Calculated properties

Ti2GaSi3 [Amm2] was studied in r2SCAN, where its resistivity × MFP, worst axis equals 29.5 ×10⁻¹⁶ Ω m². IrB3 [P-6m2, no. 187] was studied in r2SCAN, where its resistivity × MFP, worst axis equals 11.5 ×10⁻¹⁶ Ω m². Within r2SCAN, δ-TiU2 is found to have a resistivity × MFP, worst axis of 11.3 ×10⁻¹⁶ Ω m². Within r2SCAN, Nb5SrBa2O15 [P4/mbm, no. 127] is found to have a resistivity × MFP, worst axis of 114 ×10⁻¹⁶ Ω m². PdRh4La2Ge3 [P-4m2, no. 115] was studied in r2SCAN, where its resistivity × MFP, worst axis equals 44.7 ×10⁻¹⁶ Ω m². Al4NiLaGe2 [R-3m, no. 166] was studied in r2SCAN, where its resistivity × MFP, worst axis equals 63.4 ×10⁻¹⁶ Ω m². Cs2Sn2Sb2Te [C2/m] was studied in r²SCAN+rVV10, where its resistivity × MFP, worst axis equals 352 ×10⁻¹⁶ Ω m². Ag5Mg12Ba2 [R-3m, no. 166] was studied in r2SCAN, where its resistivity × MFP, worst axis equals 26.4 ×10⁻¹⁶ Ω m².